First-principles data

BaVSeS2 in Amm2 / r2SCAN / Ba 5d partial density of states at the Fermi level per eV per Ba atom: 0.052 / V 3d partial density of states at the Fermi level per eV per V atom: 1.11 / Se 4p partial density of states at the Fermi level per eV per Se atom: 0.38 / S 3p partial density of states at the Fermi level per eV per S atom: 0.25
marcasite iron(II) disulfide in Pnnm, (100) slab, S termination above Fe / r2SCAN / mean of the two principal surface stresses (tension positive): 1.2 N/m
Ti2Co6C in Fm-3m / r2SCAN / net spin moment: 0.2 Bohr magnetons per atom
potassium hexafluoroarsenate in C2/m, (001) slab, 4.2 Å thick film / PBEsol / theoretical direct gap Eg,dir: 5.850 eV
ZrPoO in P4/nmm / r2SCAN+rVV10 shifted to the HSE06 gap / no(589 nm): 4.10 / refractive index for 589 nm light polarised parallel to the c-axis: 3.54
CdZn3Te4 in P-43m, Te vacancy / DD-RSH-CAM / E(2+/0) - E_VBM: 0.96 eV / E_CBM - E(2+/0): 1.54 eV / E(0/2-) - E_VBM: 1.84 eV / E_CBM - E(0/2-): 0.66 eV
Na2PdS2 in Cmc21 / r2SCAN / V/N: 20 A^3/atom
Al2(SO4)(OH)3Cl·6H2O in C2/c, (11-1) surface, ending in O (out of OH2) over H, 2 H (out of OH2) and H, from the bulk band edges / HSE06 / surface electron affinity χ: 1.4 eV
Zr4Os2N in Fd-3m / r2SCAN / principal component of the electric field gradient at the nitrogen site: 0.42 ×10²¹ V/m² / η of the EFG at N: 0.00 / N quadrupolar coupling magnitude: 0.207 MHz / highest N NQR frequency: 0.155 MHz
MgHf2P3 in P-3m1 / r2SCAN / interband imaginary permittivity ε″ at 3 eV: 11 / interband imaginary permittivity ε″ at 5 eV: 12
NaAlNpO5 in C2/c / r2SCAN / me*: 4.40 m0
fluorite-type plutonium dihydride, Zr substituting for Pu (Zr(Pu)), 1 out of 8 / r2SCAN-L (remark: not the ground state) / average DOS within approximately ±0.4 eV of the Fermi level: 0.883 states/eV per atom / spin polarisation in the vicinity of the Fermi level: 76.06 % / total magnetization of the cell: 37.04 Bohr magnetons / highest spin moment of any atom: 5.275 Bohr magnetons
VPd6Tl in P4/mmm / r2SCAN / average Bader charge of V: 1.31 e / average Bader charge of Pd: -0.29 e / average Bader charge of Tl: 0.43 e
tetraphosphorus hexasulfide in P21/m / r2SCAN+rVV10 / bulk/shear modulus ratio: 1.71 / speed of sound (longitudinal): 3.14 km/s / sound velocity vT (shear mode): 1.80 km/s / average sound velocity: 2.00 km/s / characteristic Debye temperature Θ: 208 K / κ_min: 0.46 W/m-K
K3Ba2US6 in C2/m, at 300 K / r2SCAN+rVV10 / 50% quantile of the κL-weighted phonon frequency distribution: 35 cm⁻¹ / 90% quantile of the κL-weighted phonon frequency distribution: 173 cm⁻¹
lithium monoarsenide in P21/c / r2SCAN with spin–orbit coupling (remark: The undoped crystal's own electrons and holes change the coefficient by 10 μV/K or more up to 10¹⁹ per cm³ at 900 K, and the second set's often at heavier doping and lower temperature too. Those values hang on the gap, and on giving electrons and holes the same relaxation time. r2SCAN usually makes a gap too narrow. HSE06 gives these bands a gap of 0.98 eV) / undoped thermopower S at 900 K with relaxation time inversely proportional to the DOS: 97 μV/K
Sr2HgN in Cmcm / r2SCAN / theoretical bandgap: 0.0 eV
Fe8As in I4/mmm / r2SCAN / principal component of the electric field gradient at the arsenic site: 3.00 ×10²¹ V/m² / η of the EFG at As: 0.00 / As quadrupolar coupling magnitude: 22.5 MHz / highest As NQR frequency: 11.3 MHz
Ba3Cr2S6 in R-3c, neutral Ba vacancy, 44-atom cell, from the pure elements / r2SCAN+rVV10 (remark: not the ground state; doubtful: it includes the strain energy of another functional's geometry) / E_form: 6.6 eV
Ti4TaC5 in I4/m / r2SCAN / interband imaginary permittivity ε″ at 0.5 eV: 11 / interband imaginary permittivity ε″ at 0.75 eV: 7.6 / interband imaginary permittivity ε″ at 1 eV: 7.6 / interband imaginary permittivity ε″ at 1.25 eV: 8.0 / interband imaginary permittivity ε″ at 1.5 eV: 9.4 / interband imaginary permittivity ε″ at 2 eV: 16
Cu2NiF5 in Cmcm / r2SCAN+U / net spin moment: 0.0 Bohr magnetons per atom
film of crystalline Ru3Zr on a-ZrO2 / r2SCAN (remark: a learned potential made the glass) / separated-electrode WF: 3.888 eV / unrelaxed work of separation: 3.233 J m-2
Co2ZnSi in Fm-3m / r2SCAN / max. atomic-sphere spin moment ms: 0.63 Bohr magnetons
HfIr3B4 in P63/m / r2SCAN with spin–orbit coupling (remark: The undoped crystal's own electrons and holes change the coefficient by 10 μV/K or more up to 10²¹ per cm³ at 300 K, up to 10²¹ at 600 K and up to 10²¹ at 900 K, and the second set's often at heavier doping and lower temperature too. Those values, of which some even have their sign reversed, hang on the overlap, and on giving electrons and holes the same relaxation time. r2SCAN can close a real gap. HSE06 gives these bands no gap) / intrinsic carrier density at 300 K: 2.3e+21 cm⁻³ / intrinsic carrier density at 600 K: 2.4e+21 cm⁻³ / intrinsic carrier density at 900 K: 2.5e+21 cm⁻³
Ca3Au9In2 in Immm / r2SCAN / Ca 3d partial density of states at the Fermi level per eV per Ca atom: 0.25 / Au 5d partial density of states at the Fermi level per eV per Au atom: 0.058 / In 5s partial density of states at the Fermi level per eV per In atom: 0.091 / In 5p partial density of states at the Fermi level per eV per In atom: 0.49
half-Heusler VRuSb in F-43m, (110) slab, 8.4 Å thick film / r2SCAN / surface electron affinity χ: 4.2 eV
SrZn2Sb2 in P-3m1, interstitial Sb / r2SCAN+rVV10 with HSE06 band edges (remark: further charges may be stable) / E(+/-) - E_VBM: 0.16 eV / E_CBM - E(+/-): 0.22 eV
AlVO3 in P-1 / r2SCAN+U / constant-volume specific heat capacity at 298 K: 0.687 J g⁻¹ K⁻¹
Mg2ZnSe2S in Cmc21 / r2SCAN / compression modulus: 58 GPa
P42/mnm iron trigallide (101)/F-43m boron phosphide (110) heterojunction / r2SCAN+rVV10 with HSE06 band edges / band offset VBM(FeGa3) − VBM(BP): 0.08 eV / band offset CBM(FeGa3) − CBM(BP): -0.95 eV
Ba3CeScS6 in R-3c / r2SCAN+rVV10 shifted to the HSE06 gap / no(589 nm): 2.20 / refractive index for 589 nm light polarised parallel to the c-axis: 2.40
SrHg3 in P63/mmc, (10-11) slab, Hg termination above Sr / r2SCAN / workfunction: 2.9 eV